When orthorhombic BaCaTe₂ (Pmmn) is calculated with r²SCAN+rVV10, the cell volume (8 atoms) is 300.7 Å³ and the volume per atom is 37.59 Å³.

When orthorhombic Y₂Au₂In (Cmmm) is calculated with r²SCAN+SOC, the unit cell volume is 235.0 Å³ and the number of formula units Z is 2.